First-principles data

Q: What does PET-MAD-S 1.6+D3(BJ) (machine-learned potential) give for Nb3S10V (No. 6)?
A: The volume of the conventional unit cell is 374.2 Å³ and the number of atoms in the cell is 14.